First-principles data

Calculations on the CaBa₄S₅(101̄7) surface (space group R3̄m, rhombohedral) (outermost layer a half-occupied layer of S, subsurface Ba, S, Ba, S and Ca, from the bulk band edges) with HSE06 hybrid DFT yield a surface EA of 2.1 eV.